Calculations on Zn5La4Ge6 (Cmc21) with r²SCAN yield an occupation n_5d per La atom of 2.2, an occupied La 5d band center relative to the Fermi level of -2.66 eV, an occupation n_4f per La atom of 0.2, an occupied La 4f band center relative to the Fermi level of -1.67 eV, an occupation n_3d per Zn atom of 10 and an occupied Zn 3d band center relative to the Fermi level of -7.63 eV.

With r²SCAN, we obtain for hcp Ru (P63/mmc) a compressive thermal stress along a per unit temperature rise in a fixed cell at 300 K of 6.0 MPa/K, a temperature derivative of thermal pressure in the b direction at 300 K of 6.0 MPa/K and a c-axis thermal pressure coefficient at 300 K of 6.7 MPa/K.

With r2SCAN+rVV10, we obtain for Ni(111) bonded to LaOBr(001) (remark: this method failed a lab check: a work of adhesion's change between two substrates) an interfacial cleavage energy of 0.540 J m-2, an adhesion work (no more than twice the surface energy of the metal) of 0.540 J m-2 and a wetting angle of 141 deg.

Calculations on dibarium trisilicate (Ba2Si3O8) (P21/c) with r²SCAN yield a Ba RMS displacement per axis at 0 K of 0.039 Å, a Si RMS displacement per axis at 0 K of 0.043 Å and an O RMS displacement per axis at 0 K of 0.062 Å.

With HSE, we obtain for CoCrF6 (P-1) a calculated direct gap Eg^dir of 2.59 eV.

With GGA-PBEsol, we obtain for Fe substituting for Co (next to 4 Co and 8 Pt) in Co5Pt3Pd2 (P4/mmm) (20% Fe) a lattice parameter a of 2.651 Å, a unit-cell parameter c of 18.44 Å, an average distance from the impurity site to the 12 nearest atoms of 2.657 Å and a lattice volume change on a per-atom basis of 0.838 %.

With r²SCAN, we obtain for As substituting for Se (next to 1 Rh and 2 Sb) in a sheet of RhSbSe4 (1 in 24) a substitution energy E_sub of 1.45 eV.

With r2SCAN+U, we obtain for CoSnB2O6 (R-3) a Co RMS displacement per axis at 298 K of 0.067 Å, a Sn RMS displacement per axis at 298 K of 0.057 Å, a B RMS displacement per axis at 298 K of 0.066 Å and an O RMS displacement per axis at 298 K of 0.073 Å.

Calculations on CdPdAu6 (I4/mmm) with HSE yield a cell volume per atom of 17.4 Å3/atom.

With r²SCAN, we obtain for Ga2ZnCu2Se2S3 (Cm) a mean separation ⟨d⟩ between sulfur and its 4 closest neighbors of 2.307 Å and a mean separation ⟨d⟩ between selenium and its 4 closest neighbors of 2.426 Å.

Calculations on InCuBa4S6 (P21/c) with r2SCAN+rVV10 yield a mean Bader basin volume V_Bader of Ba of 26.8 Å^3, a mean Bader basin volume V_Bader of Cu of 15.6 Å^3, a mean Bader basin volume V_Bader of In of 17.5 Å^3 and a mean Bader basin volume V_Bader of S of 31.4 Å^3.

With SevenNet-0+D3(BJ) (machine-learned potential), we obtain for Zn4Mg3S5Se2 (R3m) a minimum optical phonon frequency ω_min at the Γ point (imaginary modes negative) of 29.84 cm-1.

With r²SCAN, we obtain for CuGePS (R3m) a formation energy from the elements of -0.29 eV per atom.

With r²SCAN, we obtain for CaAu2Al3 (C2/m) a formation energy from the elements of -0.61 eV per atom.

With SevenNet-0 (machine-learned potential), we obtain for molybdenum mononitride (MoN) (P63/mmc) ((11-20) in-plane biaxial strain of +1.2%) a minimum optical phonon frequency ω_min at the Γ point (imaginary modes negative) of 80.66 cm-1.

Calculations on the TiN(110)/1L-HfSe2 contact with r2SCAN+rVV10 yield an unrelaxed work of separation W_sep of 1.36 J m-2, an interlayer spacing at the contact of 2.55 Å, a contact work function of 3.08 eV and a vacuum level shift on adding the 2D layer of 1.69 eV.

With r2SCAN+rVV10, we obtain for KCs3Cl4 (Cmmm) an EFG Vzz (K) of 0.43 ×10²¹ V/m², an electric field gradient asymmetry η at the potassium nucleus of 0.35, an abs(CQ) for K of 0.633 MHz and a highest K NQR frequency of 0.323 MHz.

With GGA-PBEsol, we obtain for ZnCu2O3 (Cmmm) a formation energy from the elements of -0.62 eV per atom.

Calculations on Y6Sb3As2Te (C2/m) with r2SCAN+rVV10 yield a nearest-neighbour Y–As distance of 2.92 Å, a nearest-neighbour Y–Sb distance of 2.99 Å and a nearest-neighbour Y–Te distance of 3.07 Å.

With r²SCAN, we obtain for Ga2NbTi2 (P4/mbm) a mean Bader basin volume V_Bader of Ti of 11.4 Å^3, a mean Bader basin volume V_Bader of Nb of 20.1 Å^3 and a mean Bader basin volume V_Bader of Ga of 19.5 Å^3.

With r²SCAN, we obtain for Sn4GaNi3La2 (P-4m2) an EFG Vzz (La) of 4.74 ×10²¹ V/m², an electric field gradient asymmetry η at the lanthanum nucleus of 0.95, an abs(CQ) for La of 23.6 MHz, a highest La NQR frequency of 4.57 MHz, an EFG Vzz (Ga) of -5.33 ×10²¹ V/m² and an electric field gradient asymmetry η at the gallium nucleus of 0.00.

With HSE, we obtain for the point defect Cl_O in BiY3O3 (C2/m) (on the 4i (0.06, 0, 0.19) site) a (+1/0) donor level above the valence band of 0.30 eV, a (+1/0) donor level below the conduction band of 0.41 eV, a (0/−1) acceptor level above the valence band of 0.37 eV and a (0/−1) acceptor level below the conduction band of 0.34 eV.

Calculations on free carriers (electrons) in SBN50 (BaSrNb4O12) (P4/mmm) with r2SCAN + spin-orbit coupling yield a thermoelectric power at 300 K and a carrier density of 1e+18 cm⁻³ of -538 μV/K, a thermoelectric power at 300 K and a carrier density of 1e+19 cm⁻³ of -344 μV/K, a thermoelectric power at 300 K and a carrier density of 1e+20 cm⁻³ of -175 μV/K and a thermoelectric power at 300 K and a carrier density of 1e+21 cm⁻³ of -61 μV/K.

With r²SCAN, we obtain for IrVTa2 (Fm-3m) a C_abs/V of a small sphere in water (400–700 nm) of 10 μm²/μm³ and a C_abs/V of a small sphere in water (700–1350 nm) of 2.4 μm²/μm³.

With r²SCAN, we obtain for Pt4Co (I4/m) a saturation magnetisation μ_0M_s of 0.59 T and a spin polarization at the Fermi level of -51 %.

Calculations on AuPt2Mg3 (P4/mmm) with r²SCAN yield a reflectance (λ = 450 nm) of 68 %, a reflectance (λ = 550 nm) of 70 %, a reflectance (λ = 633 nm) of 73 % and a reflectance (λ = 650 nm) of 73 %.

With r²SCAN, we obtain for NiZr6N4 (Cmcm) a nickel 3d density of states at the Fermi energy per eV per nickel atom of 0.63, a zirconium 4d density of states at the Fermi energy per eV per zirconium atom of 0.56 and a nitrogen 2p density of states at the Fermi energy per eV per nitrogen atom of 0.10.

Calculations on Nb2AlC(0001)/BeAl2O4(100) with r2SCAN+rVV10 yield a d_min (film–substrate) of 2.36 Å and an interface dipole Δ of 1.43 eV.

With r²SCAN, we obtain for Co8PrP5 (Pmmn) a mean Bader basin volume V_Bader of Pr of 18.4 Å^3, a mean Bader basin volume V_Bader of Co of 10.2 Å^3 and a mean Bader basin volume V_Bader of P of 14.0 Å^3.

Calculations on Ga4NiHo (Cmcm) with r²SCAN yield an unscreened Drude plasma frequency ħω_p of 4.85 eV, a lowest principal unscreened plasma frequency of 3.66 eV, an energy of the lowest-lying plasmon of 14.70 eV, a quasi-static Q_LSPR (−ε1/ε2) at 633 nm of 0.11, a solar absorptance of an opaque sample of 36 % and a visible light transmission (VLT) through a 10 nm film of 16 %.

Calculations on Pd4TiHf2Sb4 (I-42m) with HSE yield a calculated band-gap energy of 0.82 eV.

With HSE, we obtain for Mg4Y3Sr (P4/mmm) a cell volume per atom of 29.8 Å3/atom.